Computed values

According to PET-OMat-S (machine-learned potential), Be4Zn4S7Se (space group P3m1) has a softest optical mode frequency at q = 0 (negative if unstable) of 40.07 1/cm, a lattice thermal conductivity at 300 K, averaged over x, y and z of 18.18 W/mK, a κ_ph(300 K) perpendicular to the c axis of 20.80 W/mK, a κ_L,c(300 K) of 12.92 W/mK and an orientation-averaged phonon thermal conductivity at 300 K for isotopically pure material of 19.53 W/mK. According to r²SCAN with spin–orbit coupling, holes in ZnBaSi3O8 (space group P-1) (remark: The holes are so heavy that they may hop rather than move in bands, which the calculation assumes) has a Seebeck coefficient (1e+18 cm⁻³ doping, 900 K) of 845 μV K⁻¹, a Seebeck coefficient (1e+19 cm⁻³ doping, 900 K) of 647 μV K⁻¹, a Seebeck coefficient (1e+20 cm⁻³ doping, 900 K) of 448 μV K⁻¹ and a Seebeck coefficient (1e+21 cm⁻³ doping, 900 K) of 249 μV K⁻¹. At the r²SCAN+rVV10 level, C18H10F8 (space group P-1) shows a density-of-states mass of conduction electrons of 14 mₑ, a CB effective density of states at 300 K of 1.3e+21 cm⁻³, a CB1–CB2 separation of 0.76 eV, a hole effective mass of 2.9 mₑ, a valence band DOS mass of 5.7 mₑ and an effective DOS N_v (T = 300 K) of 3.4e+20 cm⁻³. According to r2SCAN, Cu2Gd4O (space group I4/mmm) has a net spin moment of 0.00 μB per atom. According to RPBE, BaTm2ZnO5 (space group Pnma) has a formation enthalpy of -2.72 eV/atom. At the r²SCAN+rVV10 level, NbLiNaBr6 (space group P-31c) shows an absolute difference between majority- and minority-spin VBM energies of 1.76 eV and an E_CBM(opposite spin) − E_CBM of 0.47 eV. At the HSE06 level, CuMoZr2 (space group P4/mmm) (on the lattice of Zr2MoAu) shows a softest optical mode frequency at q = 0 (negative if unstable) of 30.45 1/cm. At the HSE06 level, a (0 1 0)-oriented Ag2SiTe3 surface (space group Cmc21) (7.6 Å film) shows a surface energy σ of 0.16 J/m2. According to HSE06 with spin–orbit coupling, electrons in Cd2OS (space group Cmc21) has a Seebeck coefficient (1e+18 cm⁻³ doping, 600 K) of -346 μV K⁻¹, a Seebeck coefficient (1e+19 cm⁻³ doping, 600 K) of -164 μV K⁻¹ and a Seebeck coefficient (1e+20 cm⁻³ doping, 600 K) of -51 μV K⁻¹. According to r2SCAN, AgAcO2 (space group P63/mmc) has an in-plane (ab) electron effective mass of 0.71 mₑ and an electron effective mass along c of 0.58 mₑ. According to r²SCAN+U, UCs2OBr5 (space group I4mm) has an average volume of cesium atoms by Bader partitioning of 41.0 Å^3, an average volume of uranium atoms by Bader partitioning of 18.5 Å^3, an average volume of oxygen atoms by Bader partitioning of 21.7 Å^3 and an average volume of bromine atoms by Bader partitioning of 41.0 Å^3. At the LDA level, ScNaTe2 (space group P-3m1) shows an elastic stiffness coefficient c13 of 21.96 GPa, an elastic stiffness coefficient c33 of 62.92 GPa, an elastic stiffness coefficient c44 of 23.73 GPa, a ν_VRH of 0.248, a polycrystalline longitudinal sound velocity of 3.804 km/s and a speed of sound (shear waves, polycrystal) of 2.202 km/s.